First-principles data

| Crystal | Symmetry | Case | Method | Result |
|---|---|---|---|---|
| C14H32Br6P2Se | P-1 | - | r2SCAN+rVV10 | CBM effective mass 2.70 m₀ |
| LaNiSbH2 | P63/mmc | - | r2SCAN | heat of formation -0.77 eV per atom |
| AgAlGe2O6 | C2/c | substitutional fluorine on the oxygen site (F_O), site 8f at 0.12 0.11 0.69 | HSE06 | (-1/+1) defect level above the top of the valence band 2.45 eV; (-1/+1) defect level below the bottom of the conduction band 0.79 eV |
| Zr2Au | I4/mmm | - | r2SCAN | shear modulus 47.3 GPa; elastic modulus (E) 126 GPa; Poisson coefficient 0.34; ρ 9.93 g cm⁻³; bulk modulus (K) 128 GPa; A^U 0.86 |
| C-type lanthanum oxide | - | interstitial oxygen (O_i) | r2SCAN with HSE06 band edges | (+1/+2) defect level below the bottom of the conduction band 4.84 eV; (0/+1) defect level above the top of the valence band 0.38 eV; (0/+1) defect level below the bottom of the conduction band 4.55 eV; (-2/0) defect level above the top of the valence band 1.48 eV; (-2/0) defect level below the bottom of the conduction band 3.44 eV |
| Ca3Pd2 | R-3 | - | r2SCAN | heat of formation -0.62 eV per atom |
| CuAlSeS | P-4 | - | SCAN+rVV10 | theoretical VBM–CBM gap 1.86 eV |
| Li4Sc3InTe8 | C2/m | - | PBEsol | volume per atom 25.0 Å³ per atom |